Calculations on the (0001) surface of PrZn3P3 [P63/mmc] with r²SCAN (remark: may be polar) yield a surface energy of 0.67 J/m2.

With r²SCAN, we obtain for Hf2V3Ge4 [P21/c] a N(EF) including spin-orbit coupling of 0.52 per eV per atom.

Calculations on KBaPSe4 [Pnma] with r2SCAN+rVV10 yield a second-order elastic constant C11 of 23.4 GPa, a second-order elastic constant C12 of 5.7 GPa, a second-order elastic constant C13 of 20.6 GPa, a second-order elastic constant C22 of 52.9 GPa, a second-order elastic constant C23 of 12.0 GPa and a second-order elastic constant C33 of 33.0 GPa.

Calculations on Sc3Cu2Ga [P-3m1] with r2SCAN, from the Fermi surface yield a direction-averaged plasma frequency of 3.69 eV.

With r²SCAN, we obtain for the (111) surface of CsAgI2 [C2/c] (remark: perhaps lowered by a distortion) a surface energy of 0.12 J/m2.

With r²SCAN, we obtain for monoclinic vaterite (CaCO3) [C2/c] a closest C–O contact distance of 1.28 angstrom and a closest Ca–O contact distance of 2.31 angstrom.

Calculations on Cs3GaSb2 [Immm] with r²SCAN yield an average volume per atom of 50.3 Å3/atom.

With r2SCAN+rVV10, we obtain for La4RuN [C2/m] a plasma frequency of 2.30 eV, an rms electron group velocity at EF of 3.04 ×10⁵ m/s, a λ × ρ0 of 30.1 ×10⁻¹⁶ Ω m², a lowest Drude plasma frequency of 2.05 eV, a plasma frequency along the direction where it is highest of 2.44 eV and a resistivity × MFP along the best axis of 27.3 ×10⁻¹⁶ Ω m².

Calculations on TaRhAu [I4mm] with PBEsol yield an average volume per atom of 16.0 Å3/atom.

Calculations on holes in Rb2Hg2PdCl8 [C2/m] with HSE06 + spin-orbit coupling yield a thermoelectric power at 600 K and a carrier density of 1e+18 cm⁻³ of 722 μV/K, a thermoelectric power at 600 K and a carrier density of 1e+19 cm⁻³ of 524 μV/K, a thermoelectric power at 600 K and a carrier density of 1e+20 cm⁻³ of 324 μV/K and a thermoelectric power at 600 K and a carrier density of 1e+21 cm⁻³ of 118 μV/K.

Calculations on Nb5Ru [P4/mmm] with PBEsol yield a mean density of states in a window of roughly ±0.2 eV centred on EF of 0.725 states/eV per atom.

With r²SCAN, we obtain for CaAgI3 [C2/c] an average volume per atom of 39.6 Å3/atom.

With r²SCAN, we obtain for NiIn3 [Pnma] an ε2 at 3 eV excluding the intraband (Drude) term of 20 and an ε2 at 5 eV excluding the intraband (Drude) term of 4.2.

With r²SCAN, we obtain for Ba3CaLa2Cu6O13 [Cm] a Néel temperature of 230 K, a mean-field transition temperature TMF of 405 K and a Weiss temperature of -288 K.

With r2SCAN+rVV10, we obtain for rhodium(111)/thorium dioxide (111) (remark: this method failed a lab check: a work of adhesion's change between two substrates) an interfacial cleavage energy of 1.40 J/m2, a work of adhesion Wad (at most 2γ_metal) of 1.40 J/m2 and a Young–Dupré contact angle of 118 deg.

With r2SCAN + spin-orbit coupling, we obtain for FeBrCl2 [Imma] a magnetic anisotropy constant K of 0.30 MJ/m³ and a magneto-crystalline anisotropy energy E_MCA of 0.20 meV per magnetic atom.

With r2SCAN+rVV10, we obtain for KCdCl3 [Pnma] a formation energy relative to the convex hull of 0.0 meV/atom, a cohesive energy of 3.06 eV/atom and a ρ_calc of 3.42 g/cm3. In experiments on it, the density is 3.33 g/cm³ (E24).

With r²SCAN, we obtain for Ba2YbIrO6 [Fm-3m] (evaluated at temperature T = 600 K) a frequency ω at which the normalized cumulative κL reaches 50% of 75 1/cm and a frequency ω at which the normalized cumulative κL reaches 90% of 191 1/cm.

With r²SCAN, we obtain for HfZrAs [Pnma] an elongation of the equilibrium morphology of 1.08, a flatness of the Wulff construction of 1.05, a largest {hkl} Wulff area fraction of 32 %, an average surface energy of the equilibrium crystal shape of 1.707 J/m2, an E_form (5 nm NP) of -0.718 eV/atom and a sphericity of the equilibrium crystal shape of 0.95.

With r²SCAN, we obtain for SrSiO3 [Pm-3m] a principal EFG component Vzz at the Sr site of 0.00 ×10²¹ V/m², a principal EFG component Vzz at the Si site of 0.00 ×10²¹ V/m², a principal EFG component Vzz at the O site of 11.8 ×10²¹ V/m², a η of the EFG at O of 0.00, a magnitude of e²qQ/h at the O site of 7.31 MHz and a highest zero-field quadrupole resonance frequency of the O nuclei of 2.19 MHz.

With r²SCAN, we obtain for Ni6RuCu [P4/mmm] a bulk modulus of 212 GPa.

With PBEsol, we obtain for CaBi2ZrO6 [R3] (at a pressure of 3 GPa) an εs of 35.3.

With HSE06, we obtain for Hf2GaSb3 [P-4m2] (at a pressure of 3 GPa) an average volume per atom of 21.4 Å3/atom.

Calculations on Cs2Hg2SnBr4 [I4/mmm] with r2SCAN+rVV10 yield an optical dielectric constant (real part, 633 nm) of 4.3 and an ε″(633 nm) of 0.15.